Computed values

crystal; symmetry; method; remark; result
monoclinic IrLa2CaO6; P2_1/c, No. 14; r²SCAN; -; net magnetic moment 1.0 μB per formula unit
cubic HoOH; F-43m, No. 216; SOGGA11; "doubtful: the cell isn't fully relaxed; other calculations of this phase find no net moment"; net magnetic moment 4.00 μB per formula unit
orthorhombic GaMgBO4; Imma, No. 74; r²SCAN; -; net moment 0.00 μB/formula unit
monoclinic GaMg3N3; Cc, No. 9; r²SCAN; -; total magnetic moment 0.00 μB per formula unit
Ca2CrO3Br; P4/nmm; r²SCAN+rVV10; not the ground state; magnetic moment per formula unit 3.00 μB
monoclinic Ca2CN2Cl2; C2/m, No. 12; r²SCAN; -; magnetic moment 0.00 μB per formula unit
tetragonal Au2Cu3Ti; I4/mmm, No. 139; r²SCAN; -; magnetic moment 0.00 μB per formula unit
trigonal Pd4Lu3Li3Te14; P3m1, No. 156; r²SCAN+rVV10; -; magnetic moment per formula unit 0.00 μB
monoclinic V4Sr3O9; C2, No. 5; PBE+U; another spin order may be lower; total spin moment 8.0 μB per formula unit
orthorhombic La4PN2; Cmcm, No. 63; r²SCAN; -; total spin moment 0.39 μB/formula unit
tetragonal SnMgSc; I4/mmm, No. 139; r²SCAN; -; magnetic moment 0.00 μB per formula unit
Ta3Pd; Pm-3n; r²SCAN; -; total magnetic moment 0.00 μB per formula unit
orthorhombic Sn4NiMn3Lu2; C222, No. 21; v2-sregTM; another spin order may be lower; net magnetic moment per formula unit 7.98 μB
orthorhombic VOF; Pnma, No. 62; r²SCAN; -; net magnetic moment per formula unit 2.00 μB
orthorhombic SnNaAs; Pca2_1, No. 29; r²SCAN; -; total spin moment per formula unit 0.00 μB
monoclinic SnAgNaSe2; P2_1/m, No. 11; HSEsol; -; magnetic moment 0.00 μB per formula unit
tetragonal NiBa2As2; I4/mmm, No. 139; PBEsol+SOC; another spin order may be lower; net moment 1.08 μB per formula unit
CrSbCl; P3m1; rev-vdW-DF2; not the ground state; total magnetic moment per formula unit 3.58 μB
orthorhombic Pu2CsF7; Cmmm, No. 65; r²SCAN; -; total magnetic moment per formula unit 0.00 μB
hexagonal GaAuSc; P-62m, No. 189; r²SCAN; -; magnetic moment per formula unit 0.00 μB
trigonal Bi6Al3Hf15Cs2; P-3m1, No. 164; r²SCAN+rVV10; -; net magnetic moment 0.00 μB per formula unit
tetragonal ReIrCs2O8; I-42m, No. 121; r²SCAN; -; net moment 0.00 μB/formula unit
monoclinic Tc3LiAs2; C2/m, No. 12; r²SCAN; -; total spin moment 0.00 μB/formula unit
Sc5Os4Ga; Cmmm; r²SCAN; -; total magnetic moment 0.00 μB/formula unit
monoclinic NiCo2Al; P2_1/m, No. 11; PBEsol; another spin order may be lower; net moment 2.63 μB per formula unit
tetragonal CuRh5Fe2; I4/mmm, No. 139; r²SCAN; -; total magnetic moment 0.00 μB/formula unit
Hf2TiIrO8; C2/m; LDA; another spin order may be lower; total magnetic moment 0.71 μB/formula unit
Na5Bi6Te12; P-3m1; r²SCAN+rVV10; -; net moment 0.00 μB per formula unit
tetragonal IrV6Si; P-4m2, No. 115; r²SCAN; -; magnetic moment 0.00 μB per formula unit
KSeCN; Pbcm; r²SCAN+rVV10; -; total magnetic moment 0.00 μB/formula unit
L12 Pt3Fe; Pm-3m, No. 221; r²SCAN; not the ground state; total magnetic moment 4.76 μB per formula unit
tetragonal V4BaO9; P4/n, No. 85; r²SCAN+U; -; magnetic moment 0.00 μB/formula unit